We ran r²SCAN+U on UDyCa₂O₆ (space group R3, no. 146) and found that its ab-plane effective electron mass is 7.3 mₑ and its effective mass of electrons along the crystallographic c axis is 5.8 mₑ.
We ran r²SCAN+rVV10 on the ordered AgGa₀.₅Al₀.₅O₂ (10-10) surface (space group P-3m1, no. 164) and found that its surface electron affinity (semilocal DFT) is 4.37 eV and its surface ionization energy (IE) calculated with a semilocal XC functional is 5.86 eV.
When Li2CeTmSe4 (space group P2/m) is calculated with r²SCAN, the density of states effective mass for electrons is 0.53 mₑ, the CB effective density of states at 300 K is 9.8e+18 cm^-3, the CB1–CB2 separation within the CBM spin channel is 0.08 eV, the energy of the opposite-spin conduction band minimum above the CBM is 0.11 eV, the effective hole mass is 47 mₑ and the effective hole mass for density of states calculations is 14 mₑ.
We ran HSE06 + SOC on holes in Ba4Hf3S10 (space group I4/mmm) and found that its Seebeck coefficient at 300 K and a carrier concentration of 1e+18 cm⁻³ is 633 μV/K, its Seebeck coefficient at 300 K and a carrier concentration of 1e+19 cm⁻³ is 436 μV/K, its Seebeck coefficient at 300 K and a carrier concentration of 1e+20 cm⁻³ is 254 μV/K and its Seebeck coefficient at 300 K and a carrier concentration of 1e+21 cm⁻³ is 97 μV/K.
When F at the O position in HfBa₂O₄ (space group I4/mmm, no. 139) (at (0, 0, 0.16) on a 4e lattice site) is calculated with HSE06, the (+/0) CTL above the VBM is 4.85 eV and the (+/0) CTL below the CBM is 0.00 eV.
We ran r²SCAN on Ni₂SrS₃ (space group P4₁2₁2, no. 92) and found that its energy offset between the first and second valence bands is 0.02 eV.
We ran r²SCAN on In₁₃Ag₉Sr₄ (space group P-6m2, no. 187) and found that its enthalpy of formation is -0.3 eV per atom.
When Co(0001) on top of CaF₂(110) (fluorite type) is calculated with r²SCAN+rVV10, the interface spacing is 2.38 Å.
We ran r²SCAN+rVV10 on C₂₄H₂₀N₂O₆ (space group P-1, no. 2) and found that its occupation n_2p per N atom is 3.6 and its occupied N 2p band center relative to the valence band maximum is -4.49 eV.
When IrSrBaO₄ (space group I4mm, no. 107) is calculated with r²SCAN, the charge-current spin polarization P_j is -94 %.
When Al₂CoSr (space group P2₁/m, no. 11) is calculated with optB88-vdW, the near-Fermi-level density of states (DOS, window half-width ≈ 0.4 eV) is 0.728 states/eV per atom.
We ran r²SCAN+rVV10 on C₁₂H₁₂ClCuN₅O₆ (space group P-1, no. 2) and found that its enthalpy of formation is -0.2 eV per atom.
When Rh2Pt5Cu2 (space group C2/m) is calculated with r²SCAN, the mean Rh Bader volume is 13.8 Å^3, the mean Pt Bader volume is 16.0 Å^3 and the mean Cu Bader volume is 10.2 Å^3.
When In₄HgP₄S (space group R3m, no. 160) is calculated with TPSS (remark: doubtful: it includes the strain energy of another functional's geometry), the enthalpy of formation is -0.2 eV per atom.
We ran r²SCAN on Na3WO3N (space group Pmn21) and found that its closest W–N contact distance is 1.76 Å, its closest W–O contact distance is 1.83 Å, its closest Na–O contact distance is 2.29 Å and its closest Na–N contact distance is 2.31 Å.
We ran r²SCAN on the 121Sb Mössbauer spectrum of RhBiSb (space group P21/c) and found that its chemical isomer shift of antimony with respect to InSb is -0.48 mm/s, its quadrupole coupling eQV_zz at the Sb site is 8.68 mm/s, its electric field gradient V_zz at Sb is -19.8 ×10²¹ V/m² and its antimony electric field gradient (EFG) asymmetry parameter is 0.36.
When InAsS (space group P2₁/m, no. 11) is calculated with HSE06 + SOC, the S (undoped, third-best conducting axis, 300 K) is -190 μV/K, the S (undoped, third-best conducting axis, 600 K) is -206 μV/K and the S (undoped, third-best conducting axis, 900 K) is -180 μV/K.
When SnPTe₃ (space group P-1, no. 2) is calculated with BEEF-vdW (remark: doubtful: it includes the strain energy of another functional's geometry), the relative energy vs. P21/m ordering is 3.382 meV/atom.
We ran r²SCAN on Y3Co2Pt (space group P4/mmm) and found that its ε″ (interband, 3 eV) is 13 and its ε″ (interband, 5 eV) is 9.6.
When GaYBa₂Te₅ (space group Cmc2₁, no. 36) is calculated with HSE06 + SOC, the intrinsic a-axis conductivity normalised by the relaxation time τ at 600 K is 0.0019 ×10¹⁸ per Ω m s, the intrinsic a-axis conductivity normalised by the relaxation time τ at 900 K is 0.056 ×10¹⁸ per Ω m s, the undoped electrical conductivity over relaxation time along the b axis at 600 K is 0.00060 ×10¹⁸ per Ω m s, the undoped electrical conductivity over relaxation time along the b axis at 900 K is 0.014 ×10¹⁸ per Ω m s, the intrinsic c-axis conductivity per unit relaxation time (σ_c/τ) at T = 600 K is 0.00099 ×10¹⁸ per Ω m s and the intrinsic c-axis conductivity per unit relaxation time (σ_c/τ) at T = 900 K is 0.026 ×10¹⁸ per Ω m s.
When Cu₂Ag₂EuBaGe₄ (space group C222, no. 21) is calculated with CHGNet 0.3.0 (machine-learned potential), the average volume per atom is 21 Å3/atom.
When the CaSi₇N₁₀ (001) surface (space group Pc, no. 7) is calculated with r²SCAN (remark: may be polar), the γ_surf is 2.4 J m-2.
When ordered La₃PSe₀.₅S₁.₅ (space group C2/m, no. 12) is calculated with r²SCAN+rVV10 (remark: metallic, and in good metals electrons carry most of the heat), the Pugh's ratio B/G is 1.80, the longitudinal elastic wave velocity (v_l) is 5.05 km s⁻¹, the shear sound velocity is 2.85 km s⁻¹, the average sound velocity is 3.17 km s⁻¹, the Debye temperature is 317 K and the minimum lattice thermal conductivity is 0.67 W/(m K).
When Al₃Ba₃P₅ (space group R-3c, no. 167) is calculated with r²SCAN+rVV10, the shear modulus μ is 23.6 GPa, the Young's modulus is 60.3 GPa, the Poisson's ratio σ is 0.28, the crystallographic density D_x is 3.62 g/cc, the bulk modulus is 45.1 GPa and the universal anisotropic index is 0.55. In experiments on Al3Ba3P5 (R-3c), the density is 3.624 g/cm³ (rhombohedral, 200 K, X-ray density).